DFT results

Crystal, Space group, Case, Functional, Remark, Result
SnP2O3Cl8, P-1, -, HSE06 hybrid DFT, -, calculated E_gap 4.75 eV
Mn6Ga2CN, Fm-3m, -, r²SCAN + spin-orbit coupling, -, MAE density -0.39 MJ/m³; magnetocrystalline anisotropy energy -0.050 meV per magnetic atom
Cd7HgS6Se2, P3m1, "substitutional phosphorus on the selenium site (P_Se) (next to 4 Cd), 1 in 6", RS-DDH, "doubtful: the run may have ended in a false, metastable or unconverged electronic or spin state", calculated largest energy gap near the Fermi level 0.953 eV; calculated HOMO-LUMO gap 0.000 eV; total spin moment per cell 0.000 Bohr magnetons; largest local magnetic moment (spin contribution) 0.037 Bohr magnetons
Mg5Ag6Sn, Cmmm, -, r2SCAN meta-GGA, -, ε2^inter(0.5 eV) 80; ε2^inter(0.75 eV) 58; ε2^inter(1 eV) 34; ε2^inter(1.25 eV) 29; ε2^inter(1.5 eV) 26; ε2^inter(2 eV) 21
KCdPdCl6, C2, -, r²SCAN+rVV10, -, hole effective mass at 12 degrees from the crystallographic c direction 24 m_0
CsBaBiI6, P312, -, r²SCAN+rVV10, -, Vzz(I) 35.3 ×10²¹ V/m²; quadrupole asymmetry parameter for iodine 0.26; I quadrupolar coupling constant CQ (absolute value) 588 MHz; max. NQR freq. (I) 174 MHz
Hf2IrAu, P4/mmm, -, r2SCAN meta-GGA, -, quadrupole asymmetry parameter for hafnium 0.00
amorphous Zn57Si30Ge13 oxide, -, -, r²SCAN+rVV10, a learned potential made the glass, specific mass 4.23 g/cc
Fd-3m LaPt2(110) on Pa-3 MgTe2(110), -, -, r²SCAN+rVV10, this method failed a lab check: work of separation, work of separation 2.13 J/m^2
211 MAX phase V2AlC, -, -1.5% biaxial strain in the (11-20) plane, HSE06 hybrid DFT, -, volume 11.4 A^3/atom
TaCoRuPt, Pmmm, -, r2SCAN meta-GGA, -, net magnetic moment μ 0.00 μB per atom
HfSe5, Cmcm, -, r²SCAN+rVV10, -, ε2^inter(3 eV) 5.0; ε2^inter(5 eV) 8.4
BaUO2(PO4)F, P2_1/c, -, r2SCAN meta-GGA, -, "F rms displacement from equilibrium along a, ⟨u_a²⟩^(1/2), at 298 K 0.112 Å; b-axis RMS displacement of F at 298 K 0.094 Å; r.m.s. amplitude of thermal vibration of F along the c-axis at T = 298 K 0.132 Å"
Sr4Be4Ge19, I-43m, (110) surface, r2SCAN meta-GGA, perhaps lowered by a distortion, γ_surf 1.01 J/m^2
Y3Fe2Al3O12, Ia-3d, at 600 K, r²SCAN+U, -, frequency at 50% cumulative lattice thermal conductivity for 100 nm grains 66 cm-1; frequency at 90% cumulative lattice thermal conductivity for 100 nm grains 229 cm-1
Zr3Ru3SiP2, P-62m, -, r2SCAN meta-GGA, -, phosphorus 3p occupation number per atom 3.6; occupied P 3p band center relative to the Fermi level -4.92 eV
Zr4GeC3, P6_3/mmc, -, HSE06 hybrid DFT, -, calculated E_gap 0.00 eV
V5Ru2, C2/m, "(100) surface, 9.3 Å film", BLYP, doubtful: it includes the strain energy of another functional's geometry, γ_surf 2.56 J/m^2
hexagonal NbB2(11-20)/monoclinic HgCdO2(100), -, -, r²SCAN+rVV10, this method failed a lab check: work of separation, work of separation 2.29 J/m^2
Sr3Ta6Si4O26, P-62m, -, r2SCAN meta-GGA, -, Raman shift of the strongest line 71 cm-1; percentage of the total Raman spectral area in the strongest line 11; absolute Raman efficiency of the dominant peak 40 ×10⁻⁹ per cm per sr; differential Raman cross section per unit volume summed over all lines 360 ×10⁻⁹ per cm per sr; average high-frequency dielectric constant ε∞ 3.77
Pd3Ag4Au, Immm, -, r2SCAN meta-GGA, -, formation enthalpy -0.05 eV atom⁻¹
ZrTi3Mn2, P4/mmm, -, r2SCAN meta-GGA, -, real part of the relative permittivity at 633 nm 2.8; ε2 at 633 nm 23
Cu2PtSi, Imm2, -, r2SCAN meta-GGA, -, C_abs/V of a small sphere in water (400–700 nm) 19 μm²/μm³; C_abs/V of a small sphere in water (700–1350 nm) 5.1 μm²/μm³
BaCuRuO5, P4_2/mmc, -, r2SCAN meta-GGA, -, volumetric mass density 5.26 g/cc; decomposition energy (negative if stable) 92 meV per atom; cohesive energy 4.78 eV atom⁻¹
UCo3, R-3m, -, r2SCAN meta-GGA, -, electronic DOS at the Fermi energy 1.06 per eV per atom
Mg2ZnP2, P3m1, "substitutional oxygen on the phosphorus site (O_P), site 1c at 2/3 1/3 0.13, in the growth that favours it most", r²SCAN with HSE06 band edges, -, formation energy for EF in the middle of the band gap 1.16 eV
YMgGaGe2, P3m1, -, r2SCAN meta-GGA, -, wavelength of the dip in R(λ) 550 nm; reflectance R(λ_dip) 47 %
La2NbO5, Pnma, -, HSE06 hybrid DFT, -, calculated Eg (one spin channel) 4.62 eV
GaAl3P2Sb2, Amm2, "-3% uniaxial strain along [001], other dimensions held", DFT (PBEsol), -, hole eff. mass (directional harmonic avg.) 0.224 m_0; energy relative to the unstrained structure 6.996 meV per atom; axial stress under uniaxial loading (tensile positive) -3.085 GPa
AuTeCl7, P-1, -, r²SCAN+rVV10, -, bulk elastic modulus 11 GPa
SrCaAg2Bi2, P2_1/m, -, r²SCAN+rVV10, -, volume 27.8 A^3/atom
Mn2GaB2, Cmmm, -, r2SCAN meta-GGA, -, stiffness matrix element C11 363 GPa; stiffness matrix element C12 107 GPa; stiffness matrix element C13 66.1 GPa; stiffness matrix element C22 275 GPa; stiffness matrix element C23 91.2 GPa; stiffness matrix element C33 154 GPa